Calculated properties

crystal & symmetry & case & theory & remark & surface energy [J/m²] \\
\hline
MgCa$_{2}$Te$_{3}$(304) slab & Cmc2$_{1}$ & - & r2SCAN+rVV10 & - & 0.62 \\
ScCaSbTe(21$\bar{3}$0) slab & P6$_{3}$mc & - & r2SCAN+rVV10 & - & 0.85 \\
Nb$_{2}$ZnBa$_{3}$O$_{9}$(01$\bar{1}$2) slab & P$\bar{3}$m1 & terminated by half a layer of O, with BaNbO beneath & DFT (r2SCAN) & - & 0.91 \\
MoV$_{2}$Ti(110) slab & Fm$\bar{3}$m & 6.5 Å thick & r2SCAN+SOC & doubtful: it includes the strain energy of another functional's geometry & 2.46 \\
Pd$_{3}$Zr(100) slab & I4/mmm & 4.0 Å thick & DFT (LDA) & doubtful: it includes the strain energy of another functional's geometry & 2.29 \\
TiSe$_{5}$(100) slab & P2$_{1}$/m & - & r2SCAN+D4 & - & 0.07 \\
SnNi$_{2}$Ho$_{6}$(100) slab & Immm & Ho-terminated, with Ho and Ho$_{2}$Ni$_{2}$Sn beneath & DFT (r2SCAN) & - & 1.15 \\
ScMnBi$_{2}$O$_{6}$(110) slab & P$\bar{1}$ & - & DFT (r2SCAN) & - & 0.58 \\
Hf2N2Te & P-3m1 & (10-12) surface & r2SCAN+rVV10 & - & 1.07 \\
LaZrNbN3 & P21/m & (100) surface, 11.2 Å film & PET-OMAD-S (machine-learned potential) & - & 1.97 \\
Sr$_{5}$Si$_{3}$(001) slab & I4/mcm & terminated by half a layer of Si, with 2 Sr beneath & DFT (r2SCAN) & - & 0.76 \\
UGeS & P4/nmm & (100) surface, ending in UGeS over UGeS & DFT (r2SCAN) & - & 1.20 \\
Ge3SiO8 & P21/c & (102) surface & DFT (r2SCAN) & - & 1.31 \\
C38-type AlMnGe(101) slab & - & Al-terminated, with Mn beneath & DFT (r2SCAN) & - & 1.52 \\
In$_{6}$S$_{7}$(001) slab & P2$_{1}$/m & - & r2SCAN+rVV10 & may be polar & 0.51 \\
InGa4AsSb4 & Imm2 & (100) surface, 6.5 Å film & DFT (r2SCAN) & - & 0.58 \\
ZnGdAsO(100) slab & P4/nmm & 3.9 Å thick & DFT (PBEsol) & - & 0.84 \\
PdBa$_{2}$Se(11$\bar{2}$0) slab & R$\bar{3}$m & 6.8 Å thick & SevenNet-l3i5 (machine-learned potential) & - & 0.48 \\
Fe$_{3}$ZrSi$_{2}$(100) slab & C2/m & - & DFT (r2SCAN) & - & 2.04 \\
WCaN$_{2}$(10$\bar{1}$3) slab & P6$_{3}$/mmc & - & DFT (r2SCAN) & - & 1.96 \\
GeSb$_{3}$Se$_{6}$(10$\bar{1}$1) slab & R3 & - & r2SCAN+rVV10 & - & 0.27 \\
BiHP$_{4}$O$_{12}$(001) slab & P$\bar{1}$ & O-terminated, with O and PO beneath & DFT (r2SCAN) & - & 0.44 \\
CuPtLa$_{2}$(010) slab & Pmc2$_{1}$ & LaCu-terminated, with LaPt beneath & DFT (r2SCAN) & - & 1.00 \\
Y6Ge2Te3S & C2/m & (001) surface, ending in half a plane of S over Y & r2SCAN+rVV10 & - & 1.11 \\
Al$_{2}$Ca$_{3}$O$_{6}$(0001) slab & R$\bar{3}$ & - & DFT (r2SCAN) & perhaps lowered by a distortion & 1.29 \\
Ga$_{16}$PdSr$_{7}$Te$_{16}$Se$_{16}$(31$\bar{1}$) slab & C2 & - & DFT (r2SCAN) & - & 0.34 \\
NaAsTe$_{2}$(10$\bar{1}$4) slab & R$\bar{3}$m & - & r2SCAN+rVV10 & - & 0.30 \\
Ti$_{7}$N$_{8}$(100) slab & Fm$\bar{3}$m & - & DFT (r2SCAN) & - & 1.40 \\
Au$_{2}$PdY(012) slab & Pmmn & - & DFT (r2SCAN) & - & 1.26 \\
MnCu$_{4}$Te$_{4}$(001) slab & I$\bar{4}$2m & 17.7 Å thick & BEEF-vdW & doubtful: it includes the strain energy of another functional's geometry & 0.40 \\
Zn$_{3}$Ag$_{2}$La(30$\bar{3}$1) slab & P6/mmm & - & DFT (r2SCAN) & - & 1.08 \\
InRhRuTi(110) slab & F$\bar{4}$3m & 4.4 Å thick & DFT (r2SCAN) & - & 1.83 \\